CsTlI4 (I-4)
functional: DFT (r2SCAN)
total spin moment per formula unit: 0.00 μB

Co$_{3}$Rh (P$\bar{6}$m2)
functional: DFT (PBEsol)
total spin moment per formula unit: 5.68 μB

Os$_{4}$ThNa$_{2}$Si$_{2}$P$_{2}$ (Immm)
functional: DFT (r2SCAN)
magnetic moment per formula unit: 0.00 μB

LaBr$_{2}$Cl (P2$_{1}$/m)
functional: r2SCAN+rVV10
net moment per formula unit: 0.00 μB